Computed values

CsNa2Lu7O12 [C2/m] was studied in r2SCAN, where its unit cell volume (44 atoms) equals 734.4 Å³. Mg2Hg2S3Te [Pmmm] was studied in r2SCAN, where its volume of the conventional unit cell equals 174.6 Å³, its number of atoms in the cell equals 8 and its volume per atom equals 21.82 Å³. Within PBEsol, HfSb [P2$_1$3, no. 198] is found to have a unit-cell volume (8 atoms) of 172.1 Å³ and a volume per atom of 21.51 Å³. Within r2SCAN+rVV10, AgCd$_2$NbF$_6$ [P$\bar{3}$1m, no. 162] is found to have a volume of the conventional unit cell of 153.7 Å³, a number of atoms in the cell of 10 and a volume per atom of 15.37 Å³. BeCuGaS3 [Cm] was studied in r2SCAN+SOC, where its cell volume equals 205.3 Å³ and its number of formula units Z equals 2. Within r2SCAN+U, Mn$_2$SiTeF$_6$ [C2, no. 5] is found to have a unit-cell volume of 339.8 Å³ and a number of formula units Z of 2. Within revPBE, PtHg$_2$ [P4/mmm, no. 123] is found to have a volume of the unit cell of 71.16 Å³, a number of formula units Z of 1 and a volume per atom of 23.72 Å³. Within PBEsol, Na$_2$CuAsTe$_4$ [I$\bar{4}$2m, no. 121] is found to have a cell volume V of 524.1 Å³ and a number of atoms in the cell of 16. PdSe$_2$Br$_6$ [P$\bar{1}$, no. 2] was studied in HSE06+D3, where its volume of the conventional unit cell (9 atoms) equals 293.6 Å³. Within r2SCAN+rVV10, Ti16N17 [P-1] is found to have a unit-cell volume of 317.5 Å³, a number of formula units Z of 1 and a volume per atom of 9.620 Å³. VPd$_2$Zn [P4/mmm, no. 123] was studied in r2SCAN-L, where its conventional cell volume (Z = 1) equals 56.85 Å³. Within PBEsol, CsGdS$_2$ [P6$_3$/mmc, no. 194] is found to have a conventional cell volume (8 atoms) of 228.3 Å³. Within SevenNet-l3i5 (machine-learned potential), SrCaNiSi3 [P-62m] is found to have a conventional cell volume (Z = 3) of 369.2 Å³. CoFe [Pm$\bar{3}$m, no. 221] was studied in rSCAN, where its volume of the unit cell equals 22.75 Å³ and its number of atoms in the cell equals 2. PoGa$_2$S$_4$ [I4/m, no. 87] was studied in PBEsol, where its volume of the unit cell equals 329.1 Å³ and its number of atoms in the cell equals 14. GaAl3PSbAs2 [Amm2] was studied in PET-MAD-S 1.6 (machine-learned potential), where its cell volume equals 380.4 Å³ and its number of formula units Z equals 2.